DFT results

Crystal  Symmetry  System  Method  Result  measured
double perovskite Sr2CaReO6  -  -  r²SCAN  mass density 6.00 g cm⁻³; energy relative to competing phases -21 meV per atom; energy of cohesion 5.78 eV per atom; density of states at the Fermi level 0.12 per eV per atom  -
scheelite LLF  -  -  r²SCAN  mass density 6.24 g cm⁻³; energy relative to competing phases -23 meV per atom; energy of cohesion 5.58 eV per atom  density = 6.15 g/cm³
rhombohedral NaNbWO6  R3  -  r²SCAN  mass density 5.12 g cm⁻³; energy relative to competing phases 51 meV per atom; energy of cohesion 6.12 eV per atom  -
Li2Pd  P6/mmm  -  r²SCAN  mass density 4.82 g cm⁻³; energy relative to competing phases -23 meV per atom; energy of cohesion 2.76 eV per atom; density of states at the Fermi level 0.23 per eV per atom  -
cubic Pd2ZrIn  Fm-3m  -  PBE  mass density 9.56 g cm⁻³; energy relative to competing phases -34 meV per atom; energy of cohesion 4.68 eV per atom; density of states at the Fermi level 0.71 per eV per atom  -
monoclinic Rb2(IO3)(NO3)  Cm  -  r2SCAN+rVV10  mass density 3.99 g cm⁻³; energy relative to competing phases 24 meV per atom  -
tetragonal ordered Ti0.5Zr0.5C  I41/amd  -  PBEsol  mass density 5.949 g cm⁻³; avg. NN distance rNN 2.203 Å; unit cell dimension a 4.507 Å; c lattice constant 8.966 Å; average nearest-neighbor distance at the 6-coordinate Ti site 2.231 Å  -
SrAlSiH  P3m1  -  r2SCAN+rVV10  mass density 3.15 g cm⁻³; energy relative to competing phases -57 meV per atom; energy of cohesion 3.75 eV per atom  -
hexagonal BaAgP  P63/mmc  -  r2SCAN+rVV10  mass density 5.95 g cm⁻³; energy relative to competing phases -62 meV per atom; energy of cohesion 3.87 eV per atom  -
trigonal thallium molybdate  -  -  r2SCAN+rVV10  mass density 7.10 g cm⁻³; energy relative to competing phases 12 meV per atom; energy of cohesion 4.83 eV per atom  -
Li2FeO3  C2/m  -  r2SCAN+U  mass density 3.80 g cm⁻³  -
rhombohedral Cs2Re2Se5  R-3c  -  r2SCAN+rVV10  mass density 5.90 g cm⁻³; energy relative to competing phases 15 meV per atom; energy of cohesion 4.29 eV per atom  -
CsGa2H7  R-3  -  r2SCAN+rVV10  mass density 2.69 g cm⁻³; energy relative to competing phases 75 meV per atom; energy of cohesion 2.42 eV per atom  -
TaNiPt  I4mm  -  r²SCAN  mass density 16.48 g cm⁻³; energy relative to competing phases 3 meV per atom; energy of cohesion 6.68 eV per atom; density of states at the Fermi level 0.41 per eV per atom  -
triclinic Cs3CuCl2F3  P-1  -  r²SCAN  mass density 3.81 g cm⁻³; energy relative to competing phases 37 meV per atom; energy of cohesion 3.51 eV per atom  -
rhombohedral BiInSe3  R3m  -  r2SCAN+rVV10  mass density 6.85 g cm⁻³; energy relative to competing phases 4 meV per atom; energy of cohesion 3.21 eV per atom  -
rhombohedral CoMnSe2  R3m  -  r2SCAN+rVV10  mass density 5.00 g cm⁻³; energy relative to competing phases 45 meV per atom; energy of cohesion 4.04 eV per atom  -
trigonal Hf3B4Bi3  P-3m1  -  r2SCAN+rVV10  mass density 11.37 g cm⁻³; energy relative to competing phases 110 meV per atom; energy of cohesion 5.90 eV per atom; density of states at the Fermi level 0.36 per eV per atom  -
tetragonal TiNbRu2  P4/mmm  -  r²SCAN  mass density 9.42 g cm⁻³; energy of cohesion 6.45 eV per atom; density of states at the Fermi level 0.853 per eV per atom  -
rhombohedral bismuth(III) oxide  R-3c  nonmagnetic calculation  r²SCAN  mass density 9.58 g cm⁻³; energy of cohesion 3.86 eV per atom  Bi2O3 (P21/c): cohesive energy = 3.61 eV per atom (heats of formation); Bi2O3 (α (bismite), P21/c): density = 9.371 g/cm³ (298 K, X-ray density)
GdS  Fm-3m  -  r2SCAN+rVV10  mass density 7.29 g cm⁻³; energy relative to competing phases -270 meV per atom; energy of cohesion 6.00 eV per atom; density of states at the Fermi level 0.44 per eV per atom  density = 7.26 g/cm³ (cubic), cohesive energy = 266 kcal/mol (mass spectrometry)
rhombohedral LuAgCdTe3  R3m  -  r2SCAN+rVV10  mass density 6.78 g cm⁻³; energy relative to competing phases 43 meV per atom; energy of cohesion 3.56 eV per atom  -
triclinic HgGaCl4  P-1  -  rev-vdW-DF2  mass density 4.25 g cm⁻³; energy relative to competing phases 8 meV per atom  -
rhombohedral TiCrH3  R3m  -  r²SCAN  mass density 4.22 g cm⁻³; energy of cohesion 3.29 eV per atom; density of states at the Fermi level 0.182 per eV per atom  -
trigonal MnCuAs2  P-3m1  -  r²SCAN  mass density 6.86 g cm⁻³; energy relative to competing phases 38 meV per atom; energy of cohesion 3.40 eV per atom; density of states at the Fermi level 0.35 per eV per atom  -
monoclinic manganese(III) arsenate  C2/c  -  r2SCAN+U  mass density 4.54 g cm⁻³; energy relative to competing phases 4 meV per atom  -
PdVSiO5  Cmme  -  r2SCAN+U  mass density 4.70 g cm⁻³; energy relative to competing phases 116 meV per atom  -
rhombohedral Bi2CdTe4  R-3m  -  r2SCAN+rVV10  mass density 7.51 g cm⁻³; energy relative to competing phases 20 meV per atom; energy of cohesion 2.67 eV per atom  -
V2SiB2  P63/mmc  no spin  r²SCAN  mass density 4.88 g cm⁻³; energy of cohesion 5.81 eV per atom; density of states at the Fermi level 0.971 per eV per atom  -
cubic Pa3Te  Pm-3m  -  PBE  mass density 14.16 g cm⁻³; energy of cohesion 6.19 eV per atom; density of states at the Fermi level 1.34 per eV per atom  -
monoclinic nickel diphosphide  -  -  r²SCAN  mass density 4.55 g cm⁻³; energy relative to competing phases 20 meV per atom; energy of cohesion 4.22 eV per atom  density = 4.62 g/cm³
orthorhombic LaRhZn  Pnma  -  r²SCAN  mass density 8.29 g cm⁻³; energy relative to competing phases 7 meV per atom; energy of cohesion 4.31 eV per atom; density of states at the Fermi level 0.49 per eV per atom  -